At the r2SCAN+rVV10 level, the ordered HgSe0.8S0.2 (01-12) surface [R3m, no. 160] (terminated by Se over Hg, Se, Hg and S and, on the other side, terminated by Hg over Se, Hg, Se, Hg and S) shows a mean surface energy of 0.40 J/m² and a mean tensile surface stress averaged over directions of 0.1 N/m.
At the DFT (r2SCAN) level, Sc4Ir2Si [R-3m] shows an absorption of a small sphere in water (400 to 700 nm) of 14 μm²/μm³ and an absorption of a small sphere in water (700 to 1350 nm) of 4.5 μm²/μm³.